HSE06+D3(BJ) run on InAl₃Ga₂Te₃Se₃ [Cm] (remark: doubtful: it includes the strain energy of another functional's geometry) finished: energy of mixing ΔE_mix (reference states: InGa₅Te₃Se₃ and InAl₅Te₃Se₃, both in space group Cm) = -5.670 meV per atom